Computed values

When BaRuO2N (Imma) is calculated with r²SCAN, the unit cell volume (Z = 4) is 257.4 Å³.
When ZnBe4Te5 (I-4m2) is calculated with r²SCAN, the unit cell volume (20 atoms) is 475.6 Å³.